We ran r²SCAN+rVV10 on Li(O₂)₄ (R-3m) and found that its sunlight absorbed by an opaque piece is 73 %, its daylight through a 10 nm film is 93 %, its width of hyperbolic range is 0.45 eV and its mean interband ε2 from 800 to 2500 nm is 5.2.
When the Y₃InS (100) surface (Cmcm) (5.8 Å film) is calculated with HSE06, the density of states within about 0.2 eV of the Fermi level is 0.662 states/eV per atom.
When SrPS₄ (P-1) (at 300 K) is calculated with r²SCAN+rVV10, the median speed (heat carriers along the worst direction) is 1.8 km/s and the median lifetime (heat carriers along the worst direction) is 6.9 ps.
When β-molybdenum diboride (R-3m) (at 300 K) is calculated with r2SCAN, the median free path (heat carriers) is 290 nm, the median speed (heat carriers) is 5.1 km/s and the median lifetime (heat carriers) is 55 ps.
We ran HSE06 on a silicon-on-aluminum substitution (Si_Al) in AlTaC₂ (P3m1) (1 in 9) and found that its density of states within about 0.4 eV of the Fermi level is 0.066 states/eV per atom.
When Mn2Pd7Cu2 (Imm2) is calculated with r2SCAN, the energy of formation is -0.21 eV/atom.
When (NH4)2PaF7 (P21/c) is calculated with r²SCAN+rVV10, the field gradient Vzz (Pa) is 47.4 ×10²¹ V/m² and the field gradient's asymmetry (Pa) is 0.17.
We ran r2SCAN on CeCu₄Al₈ (I4/mmm) and found that its largest spin moment within a sphere is 0.90 μB.
We ran r2SCAN on a neutral aluminum monovacancy (V_Al) in CaAlF₆ (Fm-3m) (32-atom cell) and found that its mean outward shift of the defect site's first shell of neighbours is -0.093 Å and its largest shift of a host atom is 0.093 Å.
We ran HSE06 with spin–orbit coupling on Ca₃BiAs (Pmmn) and found that its undoped conductivity over relaxation time (600 K) is 0.00088 ×10¹⁸ per Ω m s and its undoped conductivity over relaxation time (900 K) is 0.032 ×10¹⁸ per Ω m s.
When an indium-on-cadmium substitution (In_Cd) in AgCd₂AlS₄ (I-42m) is calculated with HSE06 (remark: further charges may be stable), the transition level above valence band (+1/0) is 2.43 eV and the transition level below conduction band (+1/0) is 0.04 eV.
We ran r2SCAN on Hf₂OsH₂ (I4/mmm) and found that its permittivity at 633 nm (ε1) is 13 and its permittivity at 633 nm (ε2) is 14.
When AcAg₂BSe₄ (I222) is calculated with PBEsol, the elastic Debye temperature is 214.9 K.
When Nb4Re (R-3m) is calculated with r2SCAN, the states at Fermi level with spin-orbit coupling is 0.76 per eV per atom.
When Ba₂PdPt₃Ga₄ (P-4m2) is calculated with r2SCAN, the interband ε2 (0.5 eV) is 75, the interband ε2 (0.75 eV) is 46, the interband ε2 (1 eV) is 37, the interband ε2 (1.25 eV) is 26, the interband ε2 (1.5 eV) is 21 and the interband ε2 (2 eV) is 14.
We ran r²SCAN with spin–orbit coupling on RbAcNb₂O₇ (P4/mmm) and found that its valence spin splitting is 0.00 meV, its valence spin splitting coefficient α is 0.00 eV Å, its conduction spin splitting is 0.00 meV and its conduction spin splitting coefficient α is 0.00 eV Å.